First-principles data

L12 Co3V, As substituting for vanadium, 1 out of 8 | r²SCAN | D(E) averaged from about 0.4 eV below to about 0.4 eV above EF: 0.813 states/eV per atom
Co2AsTe2 (P6_3/mmc), 2D form, 1 ML | r2SCAN+rVV10 | cleaving energy: 0.40 J/m²